r²SCAN run on monoclinic AlPd2La2 [C2/c, #15] finished: plasma frequency = 2.72 eV, rms Fermi velocity = 3.14 ×10⁵ m/s, resistivity times mean free path = 22.2 ×10⁻¹⁶ Ω m², lowest plasma frequency = 2.58 eV, highest plasma frequency = 2.87 eV, resistivity times mean free path along best axis = 19.5 ×10⁻¹⁶ Ω m²
r²SCAN+rVV10 run on rhombohedral UAgBa3S6 [R-3c, #167] finished: bulk modulus = 50 GPa
r²SCAN run on orthorhombic In2Ca5 [Ibam, #72] finished: shear modulus = 19.6 GPa, Young's modulus = 47.8 GPa, Poisson ratio = 0.22, density = 3.07 g/cm³, hydrostatic bulk modulus = 28.4 GPa, universal anisotropy index = 0.21
r²SCAN run on orthorhombic TaBiCaO5 [Pbca, #61] finished: nearest neighbours (Ta–O) = 1.88 Å, nearest neighbours (Bi–O) = 2.14 Å, nearest neighbours (Ca–O) = 2.29 Å
r²SCAN+rVV10 run on orthorhombic C8H6Br2O [P2_12_12_1, #19] finished: energy above hull = 216 meV/atom, cohesive energy = 4.89 eV/atom, density = 2.25 g/cm³
r²SCAN run on monoclinic Mn2As [Pm, #6] finished: largest spin moment within a sphere = 4.04 μB [experiment: Mn2As (Cu2Sb (C38) type, P4/nmm): ordered moment = 3.5 μB (for Mn, 298 K, B site, neutron diffraction)]
r²SCAN run on andalusite (Al2SiO5) finished: density = 3.15 g/cm³, cohesive energy = 6.46 eV/atom [experiment: density = 3.1426 g/cm³ (andalusite, X-ray)]
r²SCAN run on tetragonal TaRhGaO6 [P4_2nm, #102] finished: net moment = 0.0 μB per atom